| Compound | Theory | max. spin moment in a sphere (excl. 4f moments) [μ_B] |
|---|---|---|
| zircon-type praseodymium chromate(V) | r2SCAN+U | 0.75 |